Calculated properties

Co5Rh (space group Amm2); DFT-r2SCAN; n(Co 3d) per atom summed over filled states 7.7; centroid of the occupied Co 3d PDOS (EF = 0) -2.70 eV; n(Rh 4d) per atom summed over filled states 8.4; centroid of the occupied Rh 4d PDOS (EF = 0) -3.22 eV